First-principles data

hybrid DFT (HSE06) gives Ba3S4Sr (#65) a theoretical direct gap Eg,dir of 3.055 eV.

MS2 gives Mg4N6NbTa (#8) (+0.8% biaxial strain parallel to (100)) a theoretical direct gap Eg,dir of 3.212 eV.

HISS predicts that the Cl6InRbSn (11-20) surface (#149) (14.1 Å thick film) has a theoretical direct gap Eg,dir of 4.678 eV.

r2SCAN0 predicts that La2S2Te (Immm) has a theoretical direct gap Eg,dir of 3.967 eV.